Computed values

- monoclinic CrTa₄NbSi₆ (P2/m): PBEsol unit-cell volume 193.0 Å³, number of atoms in the cell 12
- hexagonal BaAu₃Ga₂ (P6/mmm): PBEsol unit cell volume (Z = 1) 126.9 Å³